DFT-PBEsol predicts that tetragonal AlZn2Hf [P4/mmm, #123] has an elastic shear modulus of 78 GPa and an elastic modulus (E) of 191 GPa.
PET-MAD (a learned potential that was trained on r2SCAN), at its own relaxed structure and not DFT's predicts that rock-salt RbBr [Fm-3m] has an E_form of -2.00 eV/atom. Experimentally, RbBr (Fm-3m) has a formation enthalpy of -389.2 kJ/mol (298 K).
DFT-r2SCAN gives tetragonal AlNbTi2C [P4/mmm, #123] a Ti-site V_zz of -12.4 ×10²¹ V/m², an electric field gradient asymmetry η at the titanium nucleus of 0.39, an unsigned quadrupole coupling constant (QCC) of Ti of 74.1 MHz, a highest pure quadrupole resonance frequency of titanium of 15.6 MHz, a Nb-site V_zz of -21.9 ×10²¹ V/m² and an electric field gradient asymmetry η at the niobium nucleus of 0.00.
DFT-r2SCAN gives Sm2Tc2O7 [Fd-3m] (remark: 4f levels left out) a distance to the convex hull of 0.0 meV atom⁻¹, a mass per unit volume of 7.28 g/cm^3 and a non-4f contribution to the total magnetic moment of 0.00 μB per formula unit.